{"formula": "ordered Mg0.8Zn0.2Se", "sg": "R3m, #160", "xc": "r2SCAN+rVV10", "isochoric specific heat at 298 K [J/(g K)]": 0.412}
{"formula": "NiPtIrO6", "sg": "P-31c, #163", "case": "at 600 K", "xc": "r2SCAN+U", "lattice thermal conductivity within one 100 nm grain (a) [W/(m K)]": 5.9, "lattice thermal conductivity within one 100 nm grain (b) [W/(m K)]": 5.9, "lattice thermal conductivity within one 100 nm grain (c) [W/(m K)]": 3.2}
{"formula": "Ca2ScGaS5", "sg": "Cmc2_1, #36", "xc": "r²SCAN", "elastic constant (C11) [GPa]": 136, "elastic constant (C12) [GPa]": 29.6, "elastic constant (C13) [GPa]": 26.4, "elastic constant (C22) [GPa]": 85.5, "elastic constant (C23) [GPa]": 46.5, "elastic constant (C33) [GPa]": 72.7}
{"formula": "PbMn2I6", "sg": "C2/m, #12", "case": "sheet, 1 layer", "xc": "LDA", "largest spin moment on one atom [μB]": 4.312}
{"formula": "Sn3S5Se", "sg": "P3m1, #156", "xc": "r2SCAN+D3(BJ)", "lowest optical phonon at the zone centre (negative if imaginary) [cm⁻¹]": -104.8}
{"formula": "CoPd", "sg": "P4/mmm, #123", "case": "double counting: fixed, kelvin: 600", "xc": "PBEsol+DMFT at 600 K with a fixed double counting", "magnetic ions' share of the states at the poorer edge of the gap by DMFT, taken as 0 if there is no gap or a wide band sets it [%]": 0.00, "mean lasting moment of the Co atoms by DMFT [μB]": 1.80}
{"formula": "C14H14BrFO", "sg": "P1, #1", "xc": "r2SCAN+rVV10", "elastic constant (C11) [GPa]": 20.1, "elastic constant (C12) [GPa]": 14.8, "elastic constant (C13) [GPa]": 8.2, "elastic constant (C22) [GPa]": 23.6, "elastic constant (C23) [GPa]": 7.1, "elastic constant (C33) [GPa]": 20.1}
{"formula": "BiCr2TaO8", "sg": "Cmmm", "xc": "r2SCAN+U", "field gradient Vzz (Bi) [×10²¹ V/m²]": -32.1, "field gradient's asymmetry (Bi)": 0.46, "quadrupole coupling size (Bi) [MHz]": 328, "highest NQR line (Bi) [MHz]": 53.7, "field gradient Vzz (Cr) [×10²¹ V/m²]": 2.00, "field gradient's asymmetry (Cr)": 0.33}
{"formula": "Pd6Ga2B", "sg": "Fm-3m, #225", "case": "(111) surface", "xc": "PBEsol", "surface energy [J/m²]": 1.41}
{"formula": "BiZn2IrO8", "sg": "Cmmm, #65", "xc": "r²SCAN", "elastic constant (C44) [GPa]": 72.0, "elastic constant (C55) [GPa]": 49.5, "elastic constant (C66) [GPa]": 23.7}
{"formula": "C10H6B2F4N4", "sg": "C2/m, #12", "xc": "evGW0@r2SCAN", "calculated band gap [eV]": 7.00}
{"formula": "Y3Au3Sb4", "sg": "I-43d, #220", "xc": "r²SCAN", "rms displacement along one axis at 298 K (Y) [Å]": 0.096, "rms displacement along one axis at 298 K (Au) [Å]": 0.096, "rms displacement along one axis at 298 K (Sb) [Å]": 0.085}